DFT results

Crystal, Space group, System, Functional, Result
NbFe4Al, F-43m, -, r2SCAN, reflection dip wavelength λ_dip 400 nm; reflectance R(λ_dip) 52 %
Dy2CN2O2, P-3m1, on the lattice of La2CN2O2, HSE06, net spin moment 1.43 μB/atom
Ca2TeAt2, P-3m1, -, r2SCAN + spin-orbit coupling, spin splitting of the valence band 0.00 meV; linear-in-k valence-band spin-splitting parameter 0.00 eV Å; conduction band spin-splitting energy 0.00 meV; conduction-band spin-splitting coefficient α 0.00 eV Å
KNa2BN2, I4/mmm, -, r2SCAN shifted to the HSE06 gap, refractive index at 589 nm (E ⊥ c) 1.72; refractive index along the c axis at 589 nm 1.92